Compound; Symmetry; System; Method; Remark; Result; expt.
InAl3BSb5; R3m; -; r2SCAN meta-GGA; -; average DOS within approximately ±0.2 eV of the Fermi level 0.034 states/eV per atom; -
VBrF; C2/m; -; r2SCAN+U+rVV10; -; E_form -2.02 eV per atom; -
TiAs2O6F2; P-3m1; -; r2SCAN+D3(BJ); -; ω_max(Γ) of the simulation cell 1034 cm⁻¹; -
SnVO(PO4); P-1; (100) surface, ending in O over Sn; r2SCAN+U; -; isotropic surface stress f (tensile positive) 1.2 N/m; -
Sc2ZrAgO; P4/mmm; -; r2SCAN meta-GGA; -; "elastic stiffness constant C11 218 GPa; elastic stiffness constant C12 73.5 GPa; elastic stiffness constant C13 66.1 GPa; elastic stiffness constant C33 267 GPa; elastic stiffness constant C44 72.2 GPa; elastic stiffness constant C66 85.5 GPa"; -
SiSeS; C2/m; aluminum-for-silicon substitution (AlSi); r2SCAN+rVV10 with HSE06 band edges; further charges may be stable; "no. of unpaired e⁻ (charge 0) 1; no. of unpaired e⁻ (charge -1) 0.00"; -
orpiment (As2S3); -; free holes; HSE06 + SOC; -; "thermopower at 300 K for a doping level of 1e+18 cm⁻³ 573 uV/K; thermopower at 300 K for a doping level of 1e+19 cm⁻³ 375 uV/K; thermopower at 300 K for a doping level of 1e+20 cm⁻³ 185 uV/K; thermopower at 300 K for a doping level of 1e+21 cm⁻³ 58 uV/K"; -
C20H22CdN8O6; P-1; -; r2SCAN+rVV10; -; E_form -0.14 eV per atom; -
NaSrBeF5; C2/c; -; r2SCAN meta-GGA; -; "convex hull distance ΔE_hull 76 meV atom⁻¹; cohesive energy 5.00 eV per atom; mass per unit volume 3.33 g/cm3"; -
ordered Cs0.5Na0.5N2; I41/amd; -; r2SCAN meta-GGA; -; "real part of the dielectric constant at a wavelength of 633 nm -0.39; ε″(633 nm) 0.12"; -
Hf(SO4)2; Pnma; -; r2SCAN meta-GGA; -; "elastic stiffness constant C11 145 GPa; elastic stiffness constant C12 59.0 GPa; elastic stiffness constant C13 58.8 GPa; elastic stiffness constant C22 166 GPa; elastic stiffness constant C23 54.2 GPa; elastic stiffness constant C33 135 GPa"; -
ScTaV2O6; R3; -; r2SCAN+U; -; "avg. Bader charge (Sc) 2.07 e; avg. Bader charge (Ta) 2.94 e; avg. Bader charge (V) 1.58 e; avg. Bader charge (O) -1.36 e"; -
RbCrV2O7 (100); P2/c; terminated by a half-occupied layer of Rb, with O beneath, from the bulk band edges; HSE06 hybrid DFT; -; surface IP 4.81 eV; -
Sr6MgRu2O12; C2/m; at a temperature of 600 K; r2SCAN meta-GGA; -; "size of cubic forces relative to harmonic forces in per cent for classical thermal motion 21; percentage of the inverse lifetime of heat-carrying phonons due to four-phonon collisions 20"; -
SrAsH; P21/m; -; r2SCAN meta-GGA; -; wavenumber of the lowest-lying optical phonon at the Brillouin zone centre (negative if imaginary) 63.81 cm⁻¹; -
Sr2IrSi3; Fmmm; -; r2SCAN meta-GGA; -; "real part of the dielectric constant at a wavelength of 633 nm -1.2; ε″(633 nm) 7.9"; -
Na2CdSiSe4; I-42m; -; DFT (PBEsol); -; "wavenumber of the lowest-lying optical phonon at the Brillouin zone centre (negative if imaginary) 53.67 cm⁻¹; direction-averaged optical dielectric constant 6.455; long-wavelength refractive index n∞ averaged over polarisation directions 2.541; extraordinary minus ordinary refractive index 0.356"; -
fluorite-type SrCl2; -; -; PBEsol, Reuss's bound at 300 K, on the crystal relaxed again in that; -; bulk modulus B0 35 GPa; bulk modulus 33.5 GPa (fluorite, 300 K, adiabatic, from single-crystal constants, pulse ultrasonic elastic constants)
CaYPd2; P4/mmm; -; BLYP; doubtful: it includes the strain energy of another functional's geometry; E_form -0.98 eV per atom; -
MgSb2O4; P42/mbc; O vacancy, site 8h at 0.13 0.4 0, in the growth that favours it most; r2SCAN with HSE06 band edges; further charges may be stable; formation energy with the Fermi level at midgap 1.70 eV; -
Fe3Co3Ge2; Pmmm; -; r2SCAN meta-GGA; -; "elastic stiffness constant C44 127 GPa; elastic stiffness constant C55 137 GPa; elastic stiffness constant C66 68.3 GPa"; -
K3TlF6; P21/c; -; r2SCAN meta-GGA; -; "number of electrons in occupied 3p states per K atom 6.0; occupied K 3p band center relative to the valence band maximum -9.55 eV; number of electrons in occupied 6s states per Tl atom 0.6; occupied Tl 6s band center relative to the valence band maximum -4.06 eV; number of electrons in occupied 6p states per Tl atom 0.5; occupied Tl 6p band center relative to the valence band maximum -1.94 eV"; -
Ba2In6Sn3; P-62m; -; r2SCAN meta-GGA; elastically unstable; "elastic stiffness constant C11 33.5 GPa; elastic stiffness constant C12 42.4 GPa; elastic stiffness constant C13 28.6 GPa; elastic stiffness constant C33 49.2 GPa; elastic stiffness constant C44 -1.3 GPa"; -
NaHgF4; C2/m; -; r2SCAN shifted to the HSE06 gap; -; "long-wavelength index of refraction 1.78; optical dielectric constant 3.19; real refractive index (589 nm) 1.98; optical birefringence (λ → ∞) 0.476; birefringence value (Δn) at λ = 589 nm 0.751; energy at which direct absorption first reaches 1 per micrometre 2.32 eV"; -
PdIn6Sn2; Amm2; 119Sn Mössbauer effect; r2SCAN meta-GGA; -; "δIS (Sn, rel. to CaSnO3 or SnO2) 2.50 mm/s; quadrupole splitting ΔEQ of Sn 0.45 mm/s; principal component of the electric field gradient at the tin site -5.03 ×10²¹ V/m²; EFG asymmetry parameter η at the Sn site 0.70"; -
Ca2Bi; I4/mmm; electrons in the conduction band; r2SCAN + SOC; The undoped crystal's own electrons and holes change the coefficient by 10 μV/K or more up to 10¹⁹ per cm³ at 300 K, up to 10²⁰ at 600 K and up to 10²⁰ at 900 K, and the second set's often at heavier doping and lower temperature too. Those values hang on the gap, and on giving electrons and holes the same relaxation time. r2SCAN usually makes a gap too narrow. HSE06 gives these bands a gap of 0.44 eV; "(PF/τ)_max (300 K) 6.7 ×10¹⁰ W/(m K² s); (PF/τ)_max (600 K) 12 ×10¹⁰ W/(m K² s); (PF/τ)_max (900 K) 18 ×10¹⁰ W/(m K² s)"; -
Pt2Mo-type VNi2; -; -; r2SCAN meta-GGA; -; ρλ along the worst axis 19.9 ×10⁻¹⁶ Ω m²; -
Ba2NF(10-14) (R-3m)/InP(100) (F-43m) interface, lattice match 2; -; -; r2SCAN+rVV10; -; d_min (film–substrate) 1.70 Å; -
CaZrN2; R-3m; -; HSE06 hybrid DFT; -; E_form -1.61 eV per atom; -
SrMg5Sb4; P-3m1; -; r2SCAN+rVV10; -; "bulk modulus divided by modulus of rigidity 2.01; P-wave velocity VP 4.25 km s⁻¹; speed of sound (transverse waves) 2.32 km s⁻¹; mean sound velocity vm 2.59 km s⁻¹; θD 254 K; minimum lattice thermal conductivity κ_min 0.54 W/m·K"; -
B-type Tm2Si2O7; -; -; r2SCAN meta-GGA; -; bulk modulus B0 138 GPa; -
ZnWO3; Fddd; -; r2SCAN+U; -; E_form -1.77 eV per atom; -